Computed values

When VWO4 in P-1 is calculated with r2SCAN+U, the mean spins with what they induce (V) is 2 μB and the mean spins with what they induce (W) is 1 μB.
When W₄CuAgAl₆ in C2/m, #12 is calculated with DFT (PBEsol), the lowest optical phonon at the zone centre (negative if imaginary) is -30.32 cm⁻¹.
We ran r2SCAN meta-GGA on Na₃FeS₃ in P2₁/c, #14 and found that its mean on site force constant (Na) is 33 N/m, its mean on site force constant (Fe) is 196 N/m and its mean on site force constant (S) is 102 N/m.
When Y₂RuPd in P4/mmm, #123 is calculated with r2SCAN meta-GGA, the reflectance (450 nm) is 46 %, the reflectance (550 nm) is 49 %, the reflectance (633 nm) is 46 % and the reflectance (650 nm) is 46 %.
When a neutral Cr vacancy defect (VCr) in monoclinic Cr₃Se₄ (Wyckoff position 2a at (0, 0, 0), Cr-rich limit) is calculated with r2SCAN meta-GGA, the unrelaxed formation energy is 0.95 eV and the change of net moment is -6 μB.
We ran HSE06 hybrid DFT on Hg2MnPN4 in Fmm2 and found that its formation energy is 0.3 eV/atom.
We ran PBEsol+DMFT at 600 K with a fixed double counting on CrRu₂ in Cmcm, #63 (double counting: fixed, bands: pbesol, kelvin: 600) and found that its magnetic ions' share of the states at the poorer edge of the gap by DMFT, taken as 0 if there is no gap or a wide band sets it is 0.00 %.
We ran spin-polarised G₀W₀@r2SCAN (with PBEsol+U's spin-orbit coupling added) on KMn₄F₁₂ in R-3, #148 (start: r²SCAN) and found that its band gap by G0W0 from r2SCAN with spin-orbit coupling is 1.48 eV, its splitting of the conduction edge between the spins by G0W0 from r2SCAN with spin-orbit coupling is 2.20 eV and its margin from the conduction edge up to the lowest empty d level by G0W0 from r2SCAN with spin-orbit coupling is 0.00 eV.